First-principles data

- Sr2SnS4 (Ama2): r2SCAN+rVV10 distance to the next valence band 0.00 eV
- Y2O3–Ta2O5–ZrO2 glass (38.1 mol% Y2O3, 20.6 mol% Ta2O5, 41.3 mol% ZrO2): r2SCAN with HSE06's shift (remark: a learned potential made the glass) theoretical Tauc gap 4.94 eV, refractive index at 633 nm 2.086
- BaLaCuSeS2 (Cmcm): r2SCAN + SOC undoped conductivity over relaxation time (900 K) 0.00051 ×10¹⁸ per Ω m s
- KPuP2S7 (P21/c): r2SCAN magnetisation 0.21 T
- CoRh6Ga (C2/m): r2SCAN mean Bader basin volume (Co) 10.3 Å³, mean Bader basin volume (Rh) 14.5 Å³, mean Bader basin volume (Ga) 10.8 Å³
- Mg2VN3 (Cmc21), Mg vacancy: r2SCAN with HSE06 band edges emission width at 300 K (electron capture at charge -1) 0.51 eV
- δ1-MoN, isolated Cr impurity: r2SCAN (remark: it replaces Mo) heat of solution at saturation 0.08 eV, change of volume -1.7 Å³ per solute atom, solute moment 2.5 μB
- SrCuGa3 (Cmcm): r2SCAN resistivity times mean free path along worst axis 16.4 ×10⁻¹⁶ Ω m²
- Sr2ZrO4 (Pbam), Cl substitutional on O (ClO), 4g (0.21, 0.05, 0), in the defect's most favourable growth limit: r2SCAN with HSE06 band edges (remark: further charges may be stable) formation energy with Fermi level in mid gap -0.24 eV
- Ir7Rh2 (P-31m): PBEsol density of states within about 0.2 eV of the Fermi level 1.012 states/eV per atom, shear modulus (Hill average) 226.1 GPa, Young's modulus (Hill average) 563.1 GPa, elastic constant C11 697.6 GPa, elastic constant C12 220.5 GPa, elastic constant C13 188.4 GPa
- Hg5Se4Te (R3m), biaxially strained by +3% in the (0001) plane, cell otherwise fixed: PET-MAD-S 1.6 (machine-learned potential) energy relative to the unstrained cell 16.41 meV/atom, mean in-plane stress, positive in tension 2.652 GPa
- FeAu4 (I4/mmm): r2SCAN log moment slope with log volume 0.28, hydrostatic bulk modulus 152 GPa
- Zr3Ir2In3 (P-62m): r2SCAN electrons per atom (filled shells, In 5p) 2.3, band centre from the Fermi level (filled shells, In 5p) -3.06 eV
- Nb4GaC3 (P63/mmc): r2SCAN reflectance (450 nm) 57 %, reflectance (550 nm) 59 %, reflectance (633 nm) 59 %, reflectance (650 nm) 58 %
- SrLa7Y24O48 (P-1): HSE06 density 5.25 g/cm³, energy above competing phases 46 meV/atom
- BaV(SO4)2 (R-3): r2SCAN+U volume 13.0 Å³/atom
- BaCu3S3 (R-3): r2SCAN width of hyperbolic range 0.46 eV, mean interband ε2 from 800 to 2500 nm 3.9
- PdPt4Sb (P-1): r2SCAN electrons per atom (filled shells, Sb 5p) 3.1, band centre from the Fermi level (filled shells, Sb 5p) -5.48 eV
- Sc4O3N (Pm-3m): r2SCAN volume 11.0 Å³/atom
- Hf3O3N2 (Cmcm), Al on Hf's site, site 4c at 0 0.19 0.25: DD-RSH-CAM (remark: further charges may be stable) transition level above valence band (0/-1) 1.10 eV, transition level below conduction band (0/-1) 4.32 eV
- HgSbAs (R3m), (10-110) facet, terminated by Sb over As: r2SCAN+rVV10 work function 4.47 eV
- Ca2Ga6Al (P-3m1): r2SCAN theoretical band gap 0.00 eV
- NiPtCl6 (P-31c): r2SCAN+U+rVV10 net moment 0.00 μB/atom
- Ag2GeTeS2 (Imm2), vacancy on the Ag sublattice (VAg), growth conditions giving the lowest defect formation energy: r2SCAN+rVV10 with HSE06 band edges formation energy with Fermi level at valence band top (charge 0) 0.83 eV, formation energy with Fermi level at valence band top (charge -1) 0.87 eV